Formula & Symmetry & Functional & Reflectivity at 450 nm [%] & Reflectivity at 550 nm [%] & Reflectivity at 633 nm [%] & Reflectivity at 650 nm [%] \\
\hline
intermetallic RhPt₆Zn & P4/mmm & r2SCAN & 66 & 71 & 73 & 74 \\
intermetallic SrScPt₂In & I-4m2 & r2SCAN & 41 & 45 & 45 & 44 \\
SrCaAu6 & Pm-3 & r2SCAN & 44 & 39 & 43 & 45 \\
ZrGe & Fm-3m & r2SCAN & 46 & 49 & 54 & 55 \\
Cu2TiAl & Fm-3m & r2SCAN & 35 & 37 & 45 & 46 \\
Ni₁₂GeSb₃ & P4/mmm & r2SCAN & 48 & 60 & 66 & 67 \\
intermetallic SrMg₃Zn & P2₁/m & r2SCAN & 73 & 74 & 75 & 75 \\
gold titanium sulfide AuTiS₂ & R-3m & r2SCAN & 26 & 35 & 32 & 32 \\
platinum gold silicide Pt₄Au₂Si₇ & C2/m & r2SCAN & 49 & 49 & 53 & 53 \\
RhPt2Cu & I4/mmm & r2SCAN & 69 & 73 & 75 & 76 \\
intermetallic Mg₃Rh₂IrSn₃ & P-62m & r2SCAN & 38 & 46 & 48 & 49 \\
intermetallic Sr₃Au₁₁ & Immm & r2SCAN & 46 & 52 & 69 & 70 \\